formula & symmetry & system & theory & result \\
\hline
neptunium triiodide & No. 63 & (001) facet, I-terminated, with NpI, I and I beneath & r2SCAN+rVV10 & local moment on the neptunium atoms nearest the surface 3.87 Bohr magnetons \\
olivine-type calcium thiosilicate & - & vanadium on the Ca site, 4c site (0.23, 0.25, 0.48) & r2SCAN with HSE06 band edges & ZPL position for electron capture by a center of charge +1 2.92 eV; structural relaxation energy after a defect of charge +1 captures an electron 0.44 eV; mean phonon energy ħω for electron capture at q = +1 41 meV; lower limit on the Huang–Rhys factor for electron capture by a center of charge +1 10.5; classical activation energy for non-radiative electron capture by a centre of charge +1 3.54 eV; PL peak position for radiative electron capture by the +1 charge state 2.48 eV \\